Simulation summary

Crystal  Space group  Theory  ε2^inter(0.5 eV)  ε2^inter(0.75 eV)  ε2^inter(1 eV)  ε2^inter(1.25 eV)  ε2^inter(1.5 eV)  ε2^inter(2 eV)
Sc4Pd3Cu  P4/mmm, #123  r²SCAN  70  25  21  12  6.9  5.0
CaY2Sn2  P4/mbm, #127  r²SCAN  26  24  16  19  19  16